First-principles data

crystal; space group; functional; electronic heat capacity coefficient γ [mJ/(mol K²)]
Fe3GeAl2; P4/mmm; PBEsol+DMFT; 25.704
Sr2AuNi2; Immm; PBEsol+DMFT; 8.060